{"compound": "rhombohedral Ca2Ni3Ge", "space_group": "R-3m", "method": "r²SCAN", "colour parameter L*": 79, "CIELAB a* (+ red, − green)": 2, "CIELAB yellow-blue coordinate b*": 12, "chroma (C*_ab)": 12}